formula; space group; method; result; measured
Mg5NpN5; C2/m; r2SCAN meta-GGA; "energy above hull 44 meV/atom; cohesive energy 4.42 eV/atom; density 5.36 g/cm³; formation energy with spin-orbit coupling -1.096 eV/atom"; -
KAuSe2; P4/mbm; r²SCAN+rVV10; "energy above hull 0.0 meV/atom; cohesive energy 3.22 eV/atom; density 6.09 g/cm³; formation energy with spin-orbit coupling -0.689 eV/atom"; -
Na2LiCrCl6; R3; r²SCAN+U; "energy above hull 27 meV/atom; density 2.43 g/cm³"; -
CaFe2AmO6; P21; r²SCAN+U; "energy above hull 55 meV/atom; density 7.06 g/cm³; formation energy with spin-orbit coupling -2.473 eV/atom"; -
KSn2(PO4)3; R-3c; r2SCAN meta-GGA; "energy above hull 8 meV/atom; cohesive energy 5.15 eV/atom; density 3.73 g/cm³; formation energy with spin-orbit coupling -2.282 eV/atom"; KSn2(PO4)3 (NASICON type, R-3): density = 3.9443 g/cm³ (single crystal, 298 K, X-ray density, single-crystal X-ray diffraction)
BaLaMgTaO6; F-43m; r2SCAN meta-GGA; "energy above hull 58 meV/atom; cohesive energy 6.60 eV/atom; density 7.35 g/cm³; formation energy with spin-orbit coupling -3.331 eV/atom"; -
ScAl2CON; R-3m; r2SCAN meta-GGA; "energy above hull 24 meV/atom; cohesive energy 6.22 eV/atom; density 3.51 g/cm³"; -
K2PbI2F2; I4/mmm; r²SCAN+rVV10; "energy above hull 99 meV/atom; cohesive energy 3.38 eV/atom; density 4.57 g/cm³; formation energy with spin-orbit coupling -1.954 eV/atom"; -
Ba4Zr3TiO12; P4/mmm; r2SCAN meta-GGA; "energy above hull 12 meV/atom; cohesive energy 6.74 eV/atom; density 6.14 g/cm³"; -
NaFePO4; Pnma; r²SCAN+U; "energy above hull 7 meV/atom; density 3.60 g/cm³"; density = 3.66 g/cm³ (maricite, measured specific gravity, natural mineral)
BaSc2Te4; Cmcm; r²SCAN+rVV10; "energy above hull 44 meV/atom; cohesive energy 4.57 eV/atom; density 5.48 g/cm³; formation energy with spin-orbit coupling -1.614 eV/atom"; -
RbNaS; P4/nmm; r²SCAN+rVV10; "energy above hull 0.0 meV/atom; cohesive energy 2.98 eV/atom; density 2.86 g/cm³"; -
TeSe2; R-3m; r²SCAN+rVV10; "energy above hull 48 meV/atom; cohesive energy 2.60 eV/atom; density 5.17 g/cm³; formation energy with spin-orbit coupling 0.046 eV/atom"; -
CuFeCl5; P-1; r²SCAN+U+rVV10; "energy above hull 95 meV/atom; density 2.92 g/cm³"; -
BaZr(BO3)2 (barium zirconium borate); R-3c; r2SCAN meta-GGA; "energy above hull 0.0 meV/atom; cohesive energy 6.89 eV/atom; density 4.37 g/cm³"; -
NaCu2UBr8; P-1; r²SCAN+U; "energy above hull 30 meV/atom; density 4.52 g/cm³"; -
α-phosphorus(V) nitride; C2/c; r2SCAN meta-GGA; "energy above hull 0.0 meV/atom; cohesive energy 4.68 eV/atom; density 2.74 g/cm³"; P3N5 (phase not stated): density = 2.77 g/cm³ (crystal or theoretical maximum density)
NaPuF4; P4/mmm; r²SCAN+U; "energy above hull 7 meV/atom; density 6.58 g/cm³"; -
TlAgAcBr5; C2/c; r²SCAN+rVV10; "energy above hull 120 meV/atom; cohesive energy 3.53 eV/atom; density 5.47 g/cm³; formation energy with spin-orbit coupling -1.403 eV/atom"; -
FrKAu2; Amm2; r2SCAN meta-GGA; "energy above hull 31 meV/atom; density 7.25 g/cm³; formation energy with spin-orbit coupling -0.267 eV/atom; states at Fermi level with spin-orbit coupling 0.004 per eV per atom"; -
Cu2(HF)2(HF2)F2; C2/c; r2SCAN meta-GGA; "energy above hull 62 meV/atom; cohesive energy 3.41 eV/atom; density 3.16 g/cm³"; -
C6H18N2O10Te2V2; P21/c; r²SCAN+U+rVV10; "energy above hull 162 meV/atom; density 2.83 g/cm³; formation energy with spin-orbit coupling -0.791 eV/atom"; -
FrRb3At4; Cmmm; r²SCAN+rVV10; "energy above hull 22 meV/atom; density 4.98 g/cm³; formation energy with spin-orbit coupling -1.396 eV/atom"; -
TiVO4; Pmn21; r²SCAN+U; "energy above hull 28 meV/atom; density 3.99 g/cm³"; -